DFT results

With r2SCAN+rVV10, we obtain for the (1-11) facet of C16H12NiO12 in P-1 (top layer H2O (out of H2O2), then a half layer of H, O (out of H2O2) and H2O) a γ_surf of 0.21 J/m^2.
With r2SCAN+rVV10, we obtain for ScSe2Br2 in P-1 a hole effective mass at 5° from the c axis of 2.1 m_e, a hole effective mass mh* at 13° from [100] of 9.8 m_e and a mh* (10° from b*) of 24 m_e.
Calculations on AlZnLaGe2 in P3m1 with r2SCAN meta-GGA yield a free-carrier plasma frequency of 1.61 eV, a Fermi velocity vF (rms) of 4.75 ×10⁵ m/s, a ρ0λ product of 95.2 ×10⁻¹⁶ Ω m², a plasma frequency along the direction where it is lowest of 1.59 eV, an ωp,max of 1.65 eV and a figure of merit ρλ along the optimal transport axis of 90.6 ×10⁻¹⁶ Ω m².
With r2SCAN+U, we obtain for BaMnO4B in Pnma a manganese site moment of 3.29 Bohr magnetons.
Experimentally, unstrained VYO4 (tetragonal, I41/amd) has a refractive index of 2.1 (single crystal, average index) and a size of the birefringence of 0.23 (single crystal, at 589 nm). With r2SCAN meta-GGA, we obtain for wakefieldite (VYO4) ((001)-plane biaxial strain: -3%) an average ε∞ of 4.060, a long-wavelength index of refraction (isotropic average) of 2.015 and a refractive index difference ne − no of 0.178.
With r2SCAN+rVV10, we obtain for LaCuOTe in P4/nmm an elongation of the equilibrium crystal shape of 1, a Wulff shape flatness of 1.24, a surface area fraction of the dominant form on the equilibrium crystal shape of 92 %, a weighted surface energy of the Wulff shape of 0.66 J/m^2, an energy of formation of a 5 nm nanocrystal of -1.995 eV per atom and an equilibrium crystal shape (ECS) sphericity Ψ of 0.86.
Calculations on Ni3MgSi2 in C2/m with r2SCAN meta-GGA yield an atomic volume of 12.9 Å³/atom.
With r2SCAN+U, we obtain for NiCu3Rb2F12 in R-3m a magnetic moment of 0.02 μ_B/atom.
Calculations on TaCoRh in C2/m with DFT (PBEsol) yield a θD from the mean sound velocity of 374.4 K.
Calculations on CaBaSbF7 in P2_1/c with r2SCAN meta-GGA yield a calculated direct band gap with SOC of 4.72 eV.
With DFT (PBEsol), we obtain for InAu3Ag2 in C2 a calculated band gap Eg of 0.00 eV.
With HSE06 hybrid DFT, we obtain for the (2-1-14) surface of MgInAlF6 in P312 (ending in MgInAlF6 over MgInAlF6, from the bulk band edges) a surface ionization potential of 7.14 eV.
Calculations on the (100) surface of CdZn4O5 in I-4 (11.0 Å film) with WC yield a surface ionization potential of 5.81 eV.
Calculations on C10H15ClN4OSZn in P-1 with HSE06 hybrid DFT yield a calculated minimum vertical gap between the valence and conduction bands of 2.80 eV and a calculated SOC-corrected band gap of 2.73 eV.
With PET-OMAD-S (machine-learned potential), we obtain for SnAuCa2 in P4/mmm a lowest ω_opt(Γ) (< 0 if imaginary) of 64.47 cm^-1.
With HSE06 hybrid DFT, we obtain for Cr3CaRb3CsBr6Cl6 in R-3 a calculated minimum vertical gap between the valence and conduction bands of 2.36 eV.
Calculations on SnNiK2O4 in C2 with r2SCAN+U yield an energy above the ground-state hull of 95 meV/atom, a D_calc of 4.13 g/cc and a SOC-corrected formation energy of -1.603 eV per atom.
With r2SCAN+U, we obtain for Mn4MgSi8O22 in P1 a C24 of -0.5 GPa, a C25 of -10.5 GPa, a C26 of 15.5 GPa, a C34 of -18.4 GPa, a C35 of -17.1 GPa and a C36 of 6.6 GPa.
With r2SCAN meta-GGA, we obtain for Ra2AuInO4 in P4/mmm an Au 5d orbital occupancy per atom of 9.4, a mean energy of the filled gold 5d states measured from the valence band edge of -3.19 eV, an In 5s orbital occupancy per atom of 0.5, a mean energy of the filled indium 5s states measured from the valence band edge of -5.49 eV, an In 5p orbital occupancy per atom of 0.7 and a mean energy of the filled indium 5p states measured from the valence band edge of -3.71 eV.
With r2SCAN meta-GGA, we obtain for CuCd2As2O8 in P-1 a magnetic moment of 0.00 μ_B/atom.
With r2SCAN meta-GGA, we obtain for beta-Zr2N2S a static relative permittivity of 21.7.
Calculations on electrons in BaLaAuS3 in Cmcm with HSE06 with spin–orbit coupling yield a thermoelectric power at 300 K and a carrier density of 1e+18 cm⁻³ of -496 μV/K, a thermoelectric power at 300 K and a carrier density of 1e+19 cm⁻³ of -301 μV/K, a thermoelectric power at 300 K and a carrier density of 1e+20 cm⁻³ of -127 μV/K and a thermoelectric power at 300 K and a carrier density of 1e+21 cm⁻³ of -35 μV/K.
With r2SCAN+rVV10 and r2SCAN, we obtain for ordered MgTe0.75Se0.25 in P-4m2 an electron Fröhlich coupling constant of 0.635, a stabilisation energy of the electron polaron of 24 meV, a polaronic electron mass of 0.28 m_e, a hole–LO-phonon Fröhlich coupling αh of 1.28 and a hole polaron binding energy of 49 meV.
With r2SCAN meta-GGA, we obtain for Sc2Hf5Zr4 in C2/m an unscreened intraband plasma energy of 3.30 eV, a lowest principal unscreened plasma frequency of 3.22 eV, a lowest plasmon energy of 8.05 eV, a plasmonic FOM (−Re ε/Im ε) at 633 nm of 0.37, a solar absorptance at zero transmittance of 38 % and a visible light transmission (VLT) through a 10 nm film of 30 %.